DFT-r2SCAN run on Y2Ir2Cu (Immm) finished: theoretical band gap with spin-orbit coupling = 0.00 eV
DFT-r2SCAN run on Ag4BiF10 (I4/m) finished: theoretical band gap with spin-orbit coupling = 0.00 eV
DFT-r2SCAN run on TaRuSi (Ima2) finished: theoretical band gap with spin-orbit coupling = 0.00 eV; vs measured: band gap = 0 eV (oI36, a metal, no gap)
DFT-r2SCAN run on SrAu3Ge (I4mm) finished: theoretical band gap with spin-orbit coupling = 0.00 eV